First-principles data

Q: What does PBEsol give for CsNaTlBi (R3m)?
A: The unit cell volume (hexagonal axes) is 470.8 Å³ and the number of formula units Z is 3.

Task: estimate the PBE+D3(BJ) result for trigonal SnVS3Se (P3m1, trigonal).
Answer: cell volume 124.0 Å³ and number of atoms in the cell 6

Q: What does r²SCAN give for orthorhombic GeSn3 (Pmmn, orthorhombic)?
A: The cell volume is 255.9 Å³ and the number of atoms in the cell is 8.

Q: What does r²SCAN give for KCd2AtO6 (R3)?
A: The unit cell volume (hexagonal axes) is 454.5 Å³ and the number of formula units Z is 3.

Q: What does r²SCAN give for celestine (SrSO4) (Pnma, orthorhombic)?
A: The cell volume V is 308.2 Å³ and the number of atoms in the cell is 24.

Q: What does PBEsol give for hexagonal CoPt5 intermetallic (P-62m, hexagonal)?
A: The unit cell volume is 87.17 Å³, the number of atoms in the cell is 6 and the volume per atom is 14.53 Å³.

Task: estimate the PBEsol result for tetragonal yttrium copper silver carbide Y2CuAgC (P4/mmm, tetragonal).
Answer: unit cell volume 91.56 Å³, number of formula units Z 1 and volume per atom 18.31 Å³

Q: What does HSE06 give for ScTlTe2 (R-3m)?
A: The cell volume V (hexagonal axes) is 381.8 Å³, the number of atoms in the cell is 12 and the volume per atom is 31.82 Å³.